## KMoBr₆ (C2/c, no. 15)
r²SCAN+U+rVV10 results
K-site Vzz: -0.23 ×10²¹ V/m²
K-site field-gradient asymmetry parameter: 0.55
absolute value of eQV_zz/h at the potassium nucleus: 0.333 MHz
highest NQR transition frequency for K: 0.175 MHz
Mo-site Vzz: 7.99 ×10²¹ V/m²
Mo-site field-gradient asymmetry parameter: 0.98

## Y₆VBi₂ (P-62m, no. 189)
r²SCAN+rVV10 results
V-site Vzz: 3.01 ×10²¹ V/m²
V-site field-gradient asymmetry parameter: 0.00
absolute value of eQV_zz/h at the vanadium nucleus: 3.79 MHz
highest NQR transition frequency for V: 0.811 MHz
Bi-site Vzz: -0.61 ×10²¹ V/m²
Bi-site field-gradient asymmetry parameter: 0.00

## PdTe₂Se (P-1, no. 2)
r²SCAN+rVV10 results
Se-site Vzz: -50.7 ×10²¹ V/m²
Se-site field-gradient asymmetry parameter: 0.55

## orthorhombic Gd₂TiO₅
r2SCAN results
Ti-site Vzz: 4.99 ×10²¹ V/m²
Ti-site field-gradient asymmetry parameter: 0.27
absolute value of eQV_zz/h at the titanium nucleus: 29.8 MHz
highest NQR transition frequency for Ti: 6.34 MHz

## MgSnN₂ (Pna2₁, no. 33)
r2SCAN results
Mg-site Vzz: -0.37 ×10²¹ V/m²
Mg-site field-gradient asymmetry parameter: 0.69
absolute value of eQV_zz/h at the magnesium nucleus: 1.77 MHz
highest NQR transition frequency for Mg: 0.492 MHz
Sn-site Vzz: -1.91 ×10²¹ V/m²
Sn-site field-gradient asymmetry parameter: 0.79

## Sc₅ZnIn₃ (P6₃/mcm, no. 193)
r2SCAN results
Zn-site Vzz: -2.01 ×10²¹ V/m²
Zn-site field-gradient asymmetry parameter: 0.00
absolute value of eQV_zz/h at the zinc nucleus: 5.94 MHz
highest NQR transition frequency for Zn: 1.78 MHz
In-site Vzz: -9.28 ×10²¹ V/m²
In-site field-gradient asymmetry parameter: 0.53

## Sr₂HfPt₄Ga₃ (P-4m2, no. 115)
r2SCAN results
Sr-site Vzz: 2.04 ×10²¹ V/m²
Sr-site field-gradient asymmetry parameter: 0.18
absolute value of eQV_zz/h at the strontium nucleus: 15.1 MHz
highest NQR transition frequency for Sr: 2.50 MHz
Hf-site field-gradient asymmetry parameter: 0.00

## Zr₂Ti₃S₂ (C2/m, no. 12)
r2SCAN results
Zr-site Vzz: -8.36 ×10²¹ V/m²
Zr-site field-gradient asymmetry parameter: 0.33
absolute value of eQV_zz/h at the zirconium nucleus: 35.6 MHz
highest NQR transition frequency for Zr: 10.5 MHz
S-site Vzz: 1.94 ×10²¹ V/m²
S-site field-gradient asymmetry parameter: 0.64

## LaMg₉Rh₂ (I4₁/amd, no. 141)
r2SCAN results
La-site Vzz: -2.64 ×10²¹ V/m²
La-site field-gradient asymmetry parameter: 0.00
absolute value of eQV_zz/h at the lanthanum nucleus: 13.2 MHz
highest NQR transition frequency for La: 2.82 MHz
Rh-site Vzz: -3.97 ×10²¹ V/m²
Rh-site field-gradient asymmetry parameter: 0.44

## C₁₄H₁₂F₃NO₄ (P-1, no. 2)
r²SCAN+rVV10 results
N-site Vzz: -8.09 ×10²¹ V/m²
N-site field-gradient asymmetry parameter: 0.14
absolute value of eQV_zz/h at the nitrogen nucleus: 4.00 MHz
highest NQR transition frequency for N: 3.14 MHz

## C₄H₅LiO₂ (C2/c, no. 15)
r²SCAN+rVV10 results
Li-site Vzz: 0.097 ×10²¹ V/m²
Li-site field-gradient asymmetry parameter: 0.29
absolute value of eQV_zz/h at the lithium nucleus: 0.094 MHz
highest NQR transition frequency for Li: 0.048 MHz

## ZnCo4Se8 (F-43m)
r2SCAN results
Zn-site Vzz: 0.00 ×10²¹ V/m²
Co-site Vzz: -1.28 ×10²¹ V/m²
Co-site field-gradient asymmetry parameter: 0.00
absolute value of eQV_zz/h at the cobalt nucleus: 13.0 MHz
highest NQR transition frequency for Co: 2.78 MHz

## Ba8AgSn2 (C2/m)
r2SCAN results
Ag-site Vzz: 3.12 ×10²¹ V/m²
Ag-site field-gradient asymmetry parameter: 0.87
Sn-site Vzz: -3.92 ×10²¹ V/m²
Sn-site field-gradient asymmetry parameter: 0.85

## AgCrO₃F (C2/m, no. 12)
r2SCAN results
Ag-site Vzz: -5.85 ×10²¹ V/m²
Ag-site field-gradient asymmetry parameter: 0.62
Cr-site Vzz: 4.26 ×10²¹ V/m²
Cr-site field-gradient asymmetry parameter: 0.14
absolute value of eQV_zz/h at the chromium nucleus: 15.5 MHz
highest NQR transition frequency for Cr: 7.75 MHz

## C₁₀H₇BrN₂O₂ (P-1, no. 2)
r²SCAN+rVV10 results
Br-site Vzz: 72.3 ×10²¹ V/m²
Br-site field-gradient asymmetry parameter: 0.09
absolute value of eQV_zz/h at the bromine nucleus: 540 MHz
highest NQR transition frequency for Br: 270 MHz

## KTl2Cl3 (Immm)
r²SCAN+rVV10 results
K-site Vzz: 0.43 ×10²¹ V/m²
K-site field-gradient asymmetry parameter: 0.57
absolute value of eQV_zz/h at the potassium nucleus: 0.629 MHz
highest NQR transition frequency for K: 0.332 MHz
Tl-site Vzz: -1.99 ×10²¹ V/m²
Tl-site field-gradient asymmetry parameter: 0.75

## BaTi₂As₂O (P4/mmm, no. 123)
r2SCAN results
O-site Vzz: -0.81 ×10²¹ V/m²
O-site field-gradient asymmetry parameter: 0.16
absolute value of eQV_zz/h at the oxygen nucleus: 0.499 MHz
highest NQR transition frequency for O: 0.149 MHz

## Co2Se3 (R-3c)
r2SCAN results
Co-site Vzz: 0.92 ×10²¹ V/m²
Co-site field-gradient asymmetry parameter: 0.00
absolute value of eQV_zz/h at the cobalt nucleus: 9.38 MHz
highest NQR transition frequency for Co: 2.01 MHz
Se-site Vzz: -10.7 ×10²¹ V/m²
Se-site field-gradient asymmetry parameter: 0.20

## Zr2Ru5B2P (P4/mbm)
r2SCAN results
Zr-site Vzz: -6.75 ×10²¹ V/m²
Zr-site field-gradient asymmetry parameter: 0.29
absolute value of eQV_zz/h at the zirconium nucleus: 28.7 MHz
highest NQR transition frequency for Zr: 8.48 MHz
B-site Vzz: -0.08 ×10²¹ V/m²
B-site field-gradient asymmetry parameter: 0.09

## (SCl3)(ICl4) (P21/c)
r²SCAN+rVV10 results
S-site Vzz: -14.8 ×10²¹ V/m²
S-site field-gradient asymmetry parameter: 0.08
absolute value of eQV_zz/h at the sulfur nucleus: 24.9 MHz
highest NQR transition frequency for S: 12.5 MHz
I-site Vzz: -176 ×10²¹ V/m²
I-site field-gradient asymmetry parameter: 0.03

## Bi₂MgAlO₆ (P2₁/c, no. 14)
r2SCAN results
Bi-site Vzz: -14.5 ×10²¹ V/m²
Bi-site field-gradient asymmetry parameter: 0.26
absolute value of eQV_zz/h at the bismuth nucleus: 148 MHz
highest NQR transition frequency for Bi: 24.6 MHz
Mg-site Vzz: 0.34 ×10²¹ V/m²
Mg-site field-gradient asymmetry parameter: 0.96

## C₁₆H₂₂La₂O₁₄P₄ (P-1, no. 2)
r²SCAN+rVV10 results
La-site Vzz: -7.80 ×10²¹ V/m²
La-site field-gradient asymmetry parameter: 0.84
absolute value of eQV_zz/h at the lanthanum nucleus: 38.9 MHz
highest NQR transition frequency for La: 7.70 MHz

## WNiP (P-62m, no. 189)
r2SCAN results
W-site Vzz: -17.5 ×10²¹ V/m²
W-site field-gradient asymmetry parameter: 0.95
Ni-site Vzz: 0.44 ×10²¹ V/m²
Ni-site field-gradient asymmetry parameter: 0.69
absolute value of eQV_zz/h at the nickel nucleus: 1.73 MHz
highest NQR transition frequency for Ni: 0.930 MHz

## Ni2RuCu (P4/mmm)
r2SCAN results
Ni-site Vzz: -0.68 ×10²¹ V/m²
Ni-site field-gradient asymmetry parameter: 0.00
absolute value of eQV_zz/h at the nickel nucleus: 2.66 MHz
highest NQR transition frequency for Ni: 1.33 MHz
Ru-site Vzz: -1.30 ×10²¹ V/m²
Ru-site field-gradient asymmetry parameter: 0.00